DFT results

| Crystal | Space group | System | Method | Remark | Result |
|---|---|---|---|---|---|
| La3TeO7 | Cmcm | - | r2SCAN | - | luminous transmittance T_lum for a 10 nm thin film 95 %; hyperbolic window width 0.81 eV; mean ε2 over 800–2500 nm (interband only, no Drude term) 0.02 |
| Sc-Au-Zn compound ScAuZn2 | I4/mmm | with the lattice vectors of ScIrZn2 | PBEsol | - | DOS near E_F (about ±0.2 eV) 0.471 states/eV per atom; mean Fermi velocity ⟨v_F⟩ 4.537 10⁵ m/s; direction-averaged ω_p 4.551 eV; bare in-plane plasma frequency ω_p,ab 4.476 eV; Drude ħω_p (c-axis component) 4.696 eV; directionally averaged resistivity–mean free path product 13.37 10⁻¹⁶ Ω m² |
| Cs2BaU2Se7 | I4/mmm | - | r2SCAN+rVV10 | - | average Bader volume of Cs 40.3 Å^3; average Bader volume of Ba 29.9 Å^3; average Bader volume of U 19.3 Å^3; average Bader volume of Se 37.7 Å^3 |
| K3Ce3MnS8 | R-3m | - | r2SCAN+rVV10 | - | formation enthalpy -1.82 eV atom⁻¹ |
| RbLiSO4 | P21/c | - | r2SCAN shifted to the HSE06 gap | - | absorption threshold for vertical transitions at α = 1 μm⁻¹ 8.49 eV; calculated absorption onset energy minus bandgap 1.28 eV; absorption threshold for vertical transitions at α = 10 μm⁻¹ 9.25 eV; α_dir(589 nm) 0.00 per μm; limiting efficiency of a 0.5-micrometre-thick solar cell based on the direct absorption spectrum 0.0 % |
| CH6F6N3P | R-3m | - | r2SCAN+rVV10 | - | ΔE_hull 0.0 meV per atom; E_coh 4.12 eV atom⁻¹; ρ 2.26 g/cm^3 |
| (10-11)-oriented ilmenite-type ZnTiO3 surface | R-3 | film 4.2 angstroms in thickness | HSE06 | - | average nearest-neighbor distance 1.872 Å; vertical distance between the film's topmost and bottommost nuclei 2.715 Å; shortest nearest-neighbor distance 1.834 Å |
| Sc-Au-In compound ScAuIn | P-62m | - | r2SCAN | - | density of states at the Fermi level with spin-orbit coupling 0.23 per eV per atom |
| VO(PO4) | P4/n | Cl on O's site, site 2c at 0.25 0.25 0.75 | r2SCAN+rVV10 with HSE06 band edges | further charges may be stable | emission FWHM at room temperature for hole capture in charge state 0 0.53 eV |
| Nd2CuGe2O8 | Cm | - | r2SCAN | - | spacing between the uppermost valence band and the next one of like spin 0.19 eV |
| In3Ga2P5 | C2 | neutral In vacancy (site 2 of 2), 30-atom cell, from the pure elements | HSE06 | doubtful: it includes the strain energy of another functional's geometry | E_f 4.92 eV |
| Pd2Te3 (palladium telluride) | Cmcm | - | r2SCAN+rVV10 shifted to the HSE06 gap | - | long-wavelength index of refraction 3.98; ε_inf 15.9; n at 589 nm 4.30; double refraction at long wavelengths 0.489; birefringence Δn at 589 nm 1.630; absorption threshold for vertical transitions at α = 1 μm⁻¹ 1.09 eV |
| Rb2AsS3 | C2/m | - | r2SCAN+rVV10 | - | incompressibility 17 GPa |
| Ca6In5Bi | Cmmm | - | r2SCAN | - | C_abs/V of a small sphere in water (400–700 nm) 25 μm²/μm³; C_abs/V of a small sphere in water (700–1350 nm) 4.8 μm²/μm³ |
| GaSb0.9375As0.0625/aluminum antimonide heterojunction, (110) orientation, at the in-plane lattice constant of AlSb | - | - | HSE06 + SOC | - | conduction band offset (AlSb relative to GaSb0.9375As0.0625) 0.745 eV; valence band offset (GaSb0.9375As0.0625 relative to AlSb) 0.485 eV; calculated E_g(GaSb0.9375As0.0625) 0.313 eV; calculated E_g(AlSb) 1.543 eV |
| K2USb2S6 | C2/m | - | r2SCAN+rVV10 | - | electron effective mass 15.00 m0 |